Nb5VRh2 (space group P-4m2) by r²SCAN => avg. Bader charge (Nb) 0.60 e, avg. Bader charge (V) 0.65 e, avg. Bader charge (Rh) -1.83 e
HgZnSeS (space group R3m), temperature: 300, mass of: Hg, mass: 112.4 by Boltzmann equation in r²SCAN+rVV10, with Hg's mass set to 112.4 => relative coherence contribution to the lattice thermal conductivity at room temperature (BTE, r2SCAN, one element's mass changed) 5.00 %, four-phonon contribution to the total scattering rate of heat-carrying phonons at room temperature with one element's mass modified (BTE, r2SCAN) 37.0 %, κ-weighted median phonon MFP at room temperature with mass substitution on one element (Boltzmann transport, r2SCAN meta-GGA) 9.3 nm, κ_ph,a (300 K, r2SCAN BTE, modified mass for one atomic species) 2.02 W/(m·K), r2SCAN lattice thermal conductivity κ_lat in the b direction at room temperature from the Boltzmann transport equation with one element's mass altered 2.02 W/(m·K), c-axis lattice thermal conductivity at room temperature from the Boltzmann transport equation in r2SCAN with the atomic mass of one element altered 1.31 W/(m·K)
beta-cristobalite-type germanium dioxide (space group I-42d), +3% (001) biaxial strain by evGW@r²SCAN => calculated energy band gap 7.86 eV [measured: unstrained GeO2 (rutile, P42/mnm): band gap = 4.6 eV]
Sr2YGaS5 (space group Cmc2_1) by HSE => high-frequency dielectric constant 4.97, refractive index 2.23, birefringence magnitude 0.080, below-gap reflectance 0.145, high-frequency polarizability α_∞ 29.4 Å³ per formula unit